Calculated properties

Compound	Symmetry	Functional	Vibrational free energy F_vib at T = 50 K [meV per atom]	Vibrational free energy F_vib at T = 100 K [meV per atom]	Vibrational free energy F_vib at T = 200 K [meV per atom]	Vibrational free energy F_vib at T = 298 K [meV per atom]	Vibrational free energy F_vib at T = 600 K [meV per atom]	Vibrational free energy F_vib at T = 1000 K [meV per atom]
Ba5SrS6	C2/m, No. 12	r2SCAN+rVV10	25	20	-3	-38	-187	-445
antifluorite K2O	Fm-3m, No. 225	r²SCAN	30	26	7	-23	-158	-397
RbAgTe	P6_3/mmc, No. 194	r2SCAN+rVV10	13	4	-31	-77	-265	-574
ordered CaTe0.5Se0.5	R-3m, No. 166	r2SCAN+rVV10	25	21	-1	-35	-181	-434
BaLa2Se4	Cmcm, No. 63	r2SCAN+rVV10	19	13	-15	-55	-220	-500
Sr2TaN3	C2/c, No. 15	r²SCAN	56	53	39	16	-91	-290
Ba2SrSb2	P-3m1	r2SCAN+rVV10	14	4	-30	-76	-262	-569
C4H6NiO6	P21/c	r2SCAN+U+rVV10	187	186	181	172	121	15
BaV10O15	Cmce, No. 64	r2SCAN+U	69	69	62	48	-29	-186
HfGeSe	P4/nmm, No. 129	r²SCAN	29	26	7	-23	-157	-396
Na3PtH4	Cmcm, No. 63	r²SCAN	107	104	90	69	-26	-200
Na4PbO4	P-1	r²SCAN	47	45	31	9	-100	-302
CsPb	I4_1/acd, No. 142	r²SCAN	5	-10	-56	-115	-340	-699
Ca(HSeO3)2·H2O	P-1, No. 2	r²SCAN	135	133	124	109	34	-112